| crystal | symmetry | functional | result | lab value |
|---|---|---|---|---|
| Sc2CBr2 | P-3m1 | HSE06+D3 | calculated smallest direct gap 1.99 eV; density ρ 4.55 g/cm^3 | - |
| NaAcPo2 | I41/amd | DFT-HSE06 | calculated smallest direct gap 2.10 eV; density ρ 6.99 g/cm^3; decomposition energy ΔEd (compound minus competing phases) 15 meV/atom | - |
| NaMgCd3P3 | Cm | DFT-HSE06 | calculated smallest direct gap 1.01 eV | - |
| B3C2N2F3 | Amm2 | DFT-HSE06 | calculated smallest direct gap 1.77 eV | - |
| InGaCl6 | P312 | DFT-HSE06 | calculated smallest direct gap 5.17 eV | - |
| half-Heusler TiRhSb | F-43m | DFT-HSE06 | calculated smallest direct gap 2.38 eV | - |
| Ra2MnO4 | Fmm2 | r2SCAN+rVV10 | calculated smallest direct gap 0.97 eV | - |
| IrSCl3 | Cm | DFT-HSE06 | calculated smallest direct gap 3.29 eV | - |
| βII-Li2ZnSiO4 | - | DFT-HSE06 | calculated smallest direct gap 5.87 eV; density ρ 3.51 g/cm^3; decomposition energy ΔEd (compound minus competing phases) -38 meV/atom | - |
| Li2MgF4 | Imma | DFT-HSE06 | calculated smallest direct gap 9.89 eV | - |
| RbNaZnTe2 | C2/c | DFT-HSE06 | calculated smallest direct gap 2.72 eV | - |
| CsK2As7P4 | P21/c | DFT-HSE06 | calculated smallest direct gap 2.08 eV | - |
| Cs4Cu2Cd5Se8 | I222 | DFT-HSE06 | calculated smallest direct gap 1.78 eV | - |
| Bi3CdO5I | P-1 | r2SCAN+D4 | calculated smallest direct gap 2.49 eV | - |
| K2PdI4 | P4/mmm | DFT-PBEsol | calculated smallest direct gap 0.96 eV | - |
| BPO4 | Pc | DFT-HSE06 | calculated smallest direct gap 9.29 eV; density ρ 2.75 g/cm^3; decomposition energy ΔEd (compound minus competing phases) 7 meV/atom | BPO4 (tetragonal, I-4): density = 2.807 g/cm³ (X-ray density, hydrothermally grown) |